Simulation summary

With r²SCAN, we obtain for orthorhombic indium niobium oxide (InNbO4) (Cmmm) a unit cell volume (12 atoms) of 148.3 Å³.
With optB88-vdW, we obtain for cubic Ni-Cu-In compound NiCuIn (F-43m) a volume of the conventional unit cell (Z = 4) of 199.6 Å³.
Calculations on antiperovskite Cr3GaN with LDA yield a volume of the conventional unit cell (Z = 1) of 52.59 Å³ and a volume per atom of 10.52 Å³.
With r²SCAN, we obtain for rock-salt MgSe (Fm-3m) a conventional cell volume of 163.9 Å³ and a number of formula units Z of 4.
With MACE-MPA-0 (machine-learned potential), we obtain for orthorhombic Ti-Al compound TiAl (Amm2) a cell volume V of 196.6 Å³ and a number of atoms in the cell of 12.
With r²SCAN+rVV10, we obtain for rhombohedral NaCaSnTaN4 (R3m) a cell volume (hexagonal axes) of 300.0 Å³ and a number of atoms in the cell of 24.
With GGA-PBE, we obtain for tetragonal Mn-Fe-Co compound MnFeCo (I4mm) (remark: doubtful) a volume of the unit cell of 64.81 Å³ and a number of formula units Z of 2.
Calculations on trigonal barium iridium platinum oxide (BaIrPtO6) (P312) with GGA-PBEsol yield a conventional cell volume (9 atoms) of 136.2 Å³ and a volume per atom of 15.13 Å³.